{"compound": "rock-salt TiN", "space_group": "Fm-3m", "system": "dilute Ni solute", "method": "r2SCAN", "remark": "it replaces Ti; with a chemical potential of -2.86 eV for the replaced atom", "solution energy E_sol (elemental solute reference) [eV]": 1.40}
{"compound": "ThSi2-type yttrium disilicide", "space_group": "I41/amd", "system": "isolated P solute atom", "method": "r2SCAN", "remark": "it replaces Si; with a chemical potential of 0.0 eV for the replaced atom", "solution energy E_sol (elemental solute reference) [eV]": -0.24}
{"compound": "AsLaS", "space_group": "Pnma", "system": "isolated Sn solute atom", "method": "r2SCAN", "remark": "it replaces As; with a chemical potential of -0.42 eV for the replaced atom", "solution energy E_sol (elemental solute reference) [eV]": 0.59}
{"compound": "CaPdIn", "space_group": "Pnma", "system": "dilute Si solute", "method": "r2SCAN", "remark": "it replaces In; with a chemical potential of -0.78 eV for the replaced atom", "solution energy E_sol (elemental solute reference) [eV]": -0.54}
{"compound": "omega-hafnium", "system": "isolated Si solute atom", "method": "r2SCAN", "remark": "it replaces Hf", "solution energy E_sol (elemental solute reference) [eV]": -0.69, "solute misfit volume [Å³ per solute atom]": -7.3}
{"compound": "Nb2PdS6", "space_group": "C2/m", "system": "isolated Al solute atom", "method": "r2SCAN+rVV10", "remark": "it replaces Pd; with a chemical potential of -0.91 eV for the replaced atom", "solution energy E_sol (elemental solute reference) [eV]": -1.79}
{"compound": "ZrSi2", "space_group": "Cmcm", "system": "dilute Ga solute", "method": "r2SCAN", "remark": "it replaces Si; with a chemical potential of -0.01 eV for the replaced atom", "solution energy E_sol (elemental solute reference) [eV]": -0.16}
{"compound": "Ru2Si", "space_group": "Pnma", "system": "isolated As solute atom", "method": "r2SCAN", "remark": "it replaces Si; with a chemical potential of -1.32 eV for the replaced atom", "solution energy E_sol (elemental solute reference) [eV]": -0.35}